Computed values

Q: What does r2SCAN + SOC give for electrons in La6UO12 (space group R-3) (remark: The electrons are so heavy that they may hop rather than move in bands, which the calculation assumes)?
A: The Seebeck coefficient at 900 K (doping 1e+18 per cm³) is -752 μV/K, the Seebeck coefficient at 900 K (doping 1e+19 per cm³) is -553 μV/K, the Seebeck coefficient at 900 K (doping 1e+20 per cm³) is -354 μV/K and the Seebeck coefficient at 900 K (doping 1e+21 per cm³) is -142 μV/K.

Q: What does HSE06 + SOC give for electron carriers in PbSn$_3$Te$_4$ (space group Pm-3m, no. 221)?
A: The Seebeck coefficient at 900 K (doping 1e+18 per cm³) is 71 μV/K, the Seebeck coefficient at 900 K (doping 1e+19 per cm³) is 44 μV/K, the Seebeck coefficient at 900 K (doping 1e+20 per cm³) is -108 μV/K and the Seebeck coefficient at 900 K (doping 1e+21 per cm³) is -119 μV/K.

Q: What does HSE06 + SOC give for electron carriers in BaLaAuTe$_2$Se (space group Cmcm, no. 63)?
A: The Seebeck coefficient at 900 K (doping 1e+18 per cm³) is -609 μV/K, the Seebeck coefficient at 900 K (doping 1e+19 per cm³) is -413 μV/K, the Seebeck coefficient at 900 K (doping 1e+20 per cm³) is -227 μV/K and the Seebeck coefficient at 900 K (doping 1e+21 per cm³) is -85 μV/K.

Q: What does HSE06 + SOC give for electron carriers in Ga$_7$AlP$_8$ (space group F-43m, no. 216)?
A: The Seebeck coefficient at 900 K (doping 1e+18 per cm³) is -667 μV/K, the Seebeck coefficient at 900 K (doping 1e+19 per cm³) is -469 μV/K, the Seebeck coefficient at 900 K (doping 1e+20 per cm³) is -276 μV/K and the Seebeck coefficient at 900 K (doping 1e+21 per cm³) is -128 μV/K.

Q: What does r2SCAN + SOC give for p-type transport in K$_3$Nb(O$_2$)$_4$ (space group I-42m, no. 121) (remark: The holes are so heavy that they may hop rather than move in bands, which the calculation assumes)?
A: The Seebeck coefficient at 900 K (doping 1e+18 per cm³) is 827 μV/K, the Seebeck coefficient at 900 K (doping 1e+19 per cm³) is 628 μV/K, the Seebeck coefficient at 900 K (doping 1e+20 per cm³) is 430 μV/K and the Seebeck coefficient at 900 K (doping 1e+21 per cm³) is 230 μV/K.

Q: What does HSE06 + SOC give for electron carriers in BaSrZn$_2$F$_8$ (space group I-4, no. 82)?
A: The Seebeck coefficient at 900 K (doping 1e+18 per cm³) is -560 μV/K, the Seebeck coefficient at 900 K (doping 1e+19 per cm³) is -363 μV/K and the Seebeck coefficient at 900 K (doping 1e+20 per cm³) is -177 μV/K.

Task: estimate the r2SCAN + SOC result for p-type transport in TbSF (space group P4/nmm, no. 129).
Answer: Seebeck coefficient at 900 K (doping 1e+18 per cm³) 702 μV/K, Seebeck coefficient at 900 K (doping 1e+19 per cm³) 504 μV/K, Seebeck coefficient at 900 K (doping 1e+20 per cm³) 313 μV/K and Seebeck coefficient at 900 K (doping 1e+21 per cm³) 159 μV/K

Q: What does r2SCAN + SOC give for electrons in Zn2Ge2As3P (space group C2) (remark: The undoped crystal's own electrons and holes change the coefficient by 10 μV/K or more up to 10¹⁸ per cm³ at 900 K, and the second set's often at heavier doping and lower temperature too. Those values hang on the gap, and on giving electrons and holes the same relaxation time. r2SCAN usually makes a gap too narrow. HSE06 gives these bands a gap of 1.30 eV)?
A: The Seebeck coefficient at 900 K (doping 1e+18 per cm³) is -571 μV/K, the Seebeck coefficient at 900 K (doping 1e+19 per cm³) is -399 μV/K, the Seebeck coefficient at 900 K (doping 1e+20 per cm³) is -232 μV/K and the Seebeck coefficient at 900 K (doping 1e+21 per cm³) is -106 μV/K.

Q: What does HSE06 + SOC give for p-type transport in ZrGeTe (space group P4/nmm, no. 129)?
A: The Seebeck coefficient at 900 K (doping 1e+21 per cm³) is 6 μV/K.

Task: estimate the HSE06 + SOC result for electron carriers in Sr$_6$Cu(CN$_2$)$_2$N$_3$ (space group P2$_1$/c, no. 14).
Answer: Seebeck coefficient at 900 K (doping 1e+18 per cm³) -680 μV/K, Seebeck coefficient at 900 K (doping 1e+19 per cm³) -482 μV/K, Seebeck coefficient at 900 K (doping 1e+20 per cm³) -288 μV/K and Seebeck coefficient at 900 K (doping 1e+21 per cm³) -117 μV/K

Task: estimate the HSE06 + SOC result for electron carriers in HgSnS (space group P2$_1$/m, no. 11).
Answer: Seebeck coefficient at 900 K (doping 1e+18 per cm³) 32 μV/K, Seebeck coefficient at 900 K (doping 1e+19 per cm³) 28 μV/K, Seebeck coefficient at 900 K (doping 1e+20 per cm³) -16 μV/K and Seebeck coefficient at 900 K (doping 1e+21 per cm³) -93 μV/K

Task: estimate the HSE06 + SOC result for p-type transport in GaAl$_7$O$_{12}$ (space group R-3, no. 148).
Answer: Seebeck coefficient at 900 K (doping 1e+18 per cm³) 840 μV/K, Seebeck coefficient at 900 K (doping 1e+19 per cm³) 642 μV/K, Seebeck coefficient at 900 K (doping 1e+20 per cm³) 444 μV/K and Seebeck coefficient at 900 K (doping 1e+21 per cm³) 246 μV/K

Q: What does r2SCAN + SOC give for electron carriers in RbScS$_2$ (space group R-3m, no. 166)?
A: The Seebeck coefficient at 900 K (doping 1e+18 per cm³) is -719 μV/K, the Seebeck coefficient at 900 K (doping 1e+19 per cm³) is -521 μV/K, the Seebeck coefficient at 900 K (doping 1e+20 per cm³) is -325 μV/K and the Seebeck coefficient at 900 K (doping 1e+21 per cm³) is -147 μV/K.

Task: estimate the HSE06 + SOC result for electron carriers in 8H-SiC (space group P6$_3$mc, no. 186).
Answer: Seebeck coefficient at 900 K (doping 1e+18 per cm³) -635 μV/K, Seebeck coefficient at 900 K (doping 1e+19 per cm³) -437 μV/K, Seebeck coefficient at 900 K (doping 1e+20 per cm³) -245 μV/K and Seebeck coefficient at 900 K (doping 1e+21 per cm³) -82 μV/K

Task: estimate the HSE06 + SOC result for electron carriers in Ca$_3$Ga$_2$P$_4$ (space group C2/c, no. 15).
Answer: Seebeck coefficient at 900 K (doping 1e+18 per cm³) -749 μV/K, Seebeck coefficient at 900 K (doping 1e+19 per cm³) -551 μV/K, Seebeck coefficient at 900 K (doping 1e+20 per cm³) -356 μV/K and Seebeck coefficient at 900 K (doping 1e+21 per cm³) -173 μV/K

Task: estimate the r2SCAN + SOC result for holes in CoSbP (space group P21/c) (remark: The undoped crystal's own electrons and holes change the coefficient by 10 μV/K or more up to 10¹⁸ per cm³ at 300 K, up to 10¹⁹ at 600 K and up to 10²⁰ at 900 K, and the second set's often at heavier doping and lower temperature too. Those values hang on the gap, and on giving electrons and holes the same relaxation time. r2SCAN usually makes a gap too narrow. HSE06 gives these bands a gap of 0.28 eV).
Answer: Seebeck coefficient at 900 K (doping 1e+18 per cm³) 62 μV/K, Seebeck coefficient at 900 K (doping 1e+19 per cm³) 81 μV/K, Seebeck coefficient at 900 K (doping 1e+20 per cm³) 175 μV/K and Seebeck coefficient at 900 K (doping 1e+21 per cm³) 117 μV/K

Q: What does HSE06 + SOC give for electron carriers in hexagonal tungsten bronze-type AlF$_3$?
A: The Seebeck coefficient at 900 K (doping 1e+18 per cm³) is -566 μV/K, the Seebeck coefficient at 900 K (doping 1e+19 per cm³) is -369 μV/K and the Seebeck coefficient at 900 K (doping 1e+20 per cm³) is -182 μV/K.

Q: What does r2SCAN + SOC give for p-type transport in AgV$_3$O$_8$ (space group P2$_1$/m, no. 11) (remark: The undoped crystal's own electrons and holes change the coefficient by 10 μV/K or more up to 10¹⁸ per cm³ at 600 K and up to 10²⁰ at 900 K, and the second set's often at heavier doping and lower temperature too. Those values, of which some even have their sign reversed, hang on the gap, and on giving electrons and holes the same relaxation time. r2SCAN usually makes a gap too narrow. HSE06 gives these bands a gap of 2.04 eV; The holes are so heavy that they may hop rather than move in bands, which the calculation assumes)?
A: The Seebeck coefficient at 900 K (doping 1e+18 per cm³) is -404 μV/K, the Seebeck coefficient at 900 K (doping 1e+19 per cm³) is -144 μV/K, the Seebeck coefficient at 900 K (doping 1e+20 per cm³) is 401 μV/K and the Seebeck coefficient at 900 K (doping 1e+21 per cm³) is 232 μV/K.

Q: What does r2SCAN + SOC give for electron carriers in Zn$_2$SnGeN$_4$ (space group Pmn2$_1$, no. 31)?
A: The Seebeck coefficient at 900 K (doping 1e+18 per cm³) is -390 μV/K, the Seebeck coefficient at 900 K (doping 1e+19 per cm³) is -204 μV/K and the Seebeck coefficient at 900 K (doping 1e+20 per cm³) is -74 μV/K.

Task: estimate the r2SCAN + SOC result for electrons in Sr8CaP6 (space group R-3) (remark: The undoped crystal's own electrons and holes change the coefficient by 10 μV/K or more up to 10¹⁸ per cm³ at 900 K, and the second set's often at heavier doping and lower temperature too. Those values hang on the gap, and on giving electrons and holes the same relaxation time. r2SCAN usually makes a gap too narrow. HSE06 gives these bands a gap of 1.23 eV).
Answer: Seebeck coefficient at 900 K (doping 1e+18 per cm³) -525 μV/K, Seebeck coefficient at 900 K (doping 1e+19 per cm³) -400 μV/K, Seebeck coefficient at 900 K (doping 1e+20 per cm³) -212 μV/K and Seebeck coefficient at 900 K (doping 1e+21 per cm³) -70 μV/K

Task: estimate the r2SCAN + SOC result for p-type transport in HoMgIn (space group P-62m, no. 189) (remark: The undoped crystal's own electrons and holes change the coefficient by 10 μV/K or more up to 10²⁰ per cm³ at 300 K, up to 10²¹ at 600 K and up to 10²¹ at 900 K, and the second set's often at heavier doping and lower temperature too. Those values, of which some even have their sign reversed, hang on the overlap, and on giving electrons and holes the same relaxation time. r2SCAN can close a real gap. In the DFT code and without spin-orbit coupling, HSE06 gives these bands no gap).
Answer: Seebeck coefficient at 900 K (doping 1e+18 per cm³) -28 μV/K, Seebeck coefficient at 900 K (doping 1e+19 per cm³) -27 μV/K, Seebeck coefficient at 900 K (doping 1e+20 per cm³) -24 μV/K and Seebeck coefficient at 900 K (doping 1e+21 per cm³) 29 μV/K

Task: estimate the HSE06 + SOC result for electron carriers in CuGaTeSe (space group I2$_1$2$_1$2$_1$, no. 24).
Answer: Seebeck coefficient at 900 K (doping 1e+18 per cm³) -408 μV/K, Seebeck coefficient at 900 K (doping 1e+19 per cm³) -232 μV/K and Seebeck coefficient at 900 K (doping 1e+20 per cm³) -135 μV/K

Task: estimate the r2SCAN + SOC result for electrons in Sr2ZnHfS5 (space group Cmc21).
Answer: Seebeck coefficient at 900 K (doping 1e+18 per cm³) -615 μV/K, Seebeck coefficient at 900 K (doping 1e+19 per cm³) -417 μV/K, Seebeck coefficient at 900 K (doping 1e+20 per cm³) -222 μV/K and Seebeck coefficient at 900 K (doping 1e+21 per cm³) -56 μV/K

Q: What does HSE06 + SOC give for p-type transport in RbSb$_2$(PO$_4$)(SO$_4$)$_2$ (space group P-1, no. 2)?
A: The Seebeck coefficient at 900 K (doping 1e+18 per cm³) is 778 μV/K, the Seebeck coefficient at 900 K (doping 1e+19 per cm³) is 580 μV/K, the Seebeck coefficient at 900 K (doping 1e+20 per cm³) is 382 μV/K and the Seebeck coefficient at 900 K (doping 1e+21 per cm³) is 182 μV/K.

Task: estimate the HSE06 + SOC result for p-type transport in Rb$_2$O$_2$H$_2$SeCl$_4$ (space group Cmc2$_1$, no. 36).
Answer: Seebeck coefficient at 900 K (doping 1e+18 per cm³) 740 μV/K, Seebeck coefficient at 900 K (doping 1e+19 per cm³) 542 μV/K, Seebeck coefficient at 900 K (doping 1e+20 per cm³) 344 μV/K and Seebeck coefficient at 900 K (doping 1e+21 per cm³) 152 μV/K

Q: What does HSE06 + SOC give for electron carriers in SrCaTeSe (space group R3m, no. 160)?
A: The Seebeck coefficient at 900 K (doping 1e+18 per cm³) is -626 μV/K, the Seebeck coefficient at 900 K (doping 1e+19 per cm³) is -428 μV/K, the Seebeck coefficient at 900 K (doping 1e+20 per cm³) is -236 μV/K and the Seebeck coefficient at 900 K (doping 1e+21 per cm³) is -83 μV/K.

Q: What does r2SCAN + SOC give for p-type transport in CuAlTeS (space group I2$_1$2$_1$2$_1$, no. 24) (remark: The undoped crystal's own electrons and holes change the coefficient by 10 μV/K or more up to 10¹⁸ per cm³ at 900 K, and the second set's often at heavier doping and lower temperature too. Those values hang on the gap, and on giving electrons and holes the same relaxation time. r2SCAN usually makes a gap too narrow. HSE06 gives these bands a gap of 1.65 eV)?
A: The Seebeck coefficient at 900 K (doping 1e+18 per cm³) is 747 μV/K, the Seebeck coefficient at 900 K (doping 1e+19 per cm³) is 583 μV/K, the Seebeck coefficient at 900 K (doping 1e+20 per cm³) is 387 μV/K and the Seebeck coefficient at 900 K (doping 1e+21 per cm³) is 200 μV/K.

Task: estimate the HSE06 + SOC result for electrons in AuPO4 (space group C2/c).
Answer: Seebeck coefficient at 900 K (doping 1e+18 per cm³) -807 μV/K, Seebeck coefficient at 900 K (doping 1e+19 per cm³) -608 μV/K, Seebeck coefficient at 900 K (doping 1e+20 per cm³) -410 μV/K and Seebeck coefficient at 900 K (doping 1e+21 per cm³) -214 μV/K

Q: What does HSE06 + SOC give for electron carriers in cubic CaTa$_2$O$_6$?
A: The Seebeck coefficient at 900 K (doping 1e+18 per cm³) is -679 μV/K, the Seebeck coefficient at 900 K (doping 1e+19 per cm³) is -482 μV/K, the Seebeck coefficient at 900 K (doping 1e+20 per cm³) is -289 μV/K and the Seebeck coefficient at 900 K (doping 1e+21 per cm³) is -128 μV/K.

Task: estimate the r2SCAN + SOC result for holes in CeTi2O6 (space group C2/c).
Answer: Seebeck coefficient at 900 K (doping 1e+18 per cm³) 854 μV/K, Seebeck coefficient at 900 K (doping 1e+19 per cm³) 657 μV/K, Seebeck coefficient at 900 K (doping 1e+20 per cm³) 459 μV/K and Seebeck coefficient at 900 K (doping 1e+21 per cm³) 263 μV/K

Task: estimate the HSE06 + SOC result for p-type transport in PN$_2$H (space group P2$_1$2$_1$2$_1$, no. 19).
Answer: Seebeck coefficient at 900 K (doping 1e+18 per cm³) 692 μV/K, Seebeck coefficient at 900 K (doping 1e+19 per cm³) 494 μV/K, Seebeck coefficient at 900 K (doping 1e+20 per cm³) 299 μV/K and Seebeck coefficient at 900 K (doping 1e+21 per cm³) 132 μV/K

Q: What does HSE06 + SOC give for n-type conduction in monoclinic Ag2HgSnSeS3 (space group No. 8)?
A: The Seebeck coefficient at 900 K (doping 1e+18 per cm³) is -369 μV/K, the Seebeck coefficient at 900 K (doping 1e+19 per cm³) is -196 μV/K and the Seebeck coefficient at 900 K (doping 1e+20 per cm³) is -73 μV/K.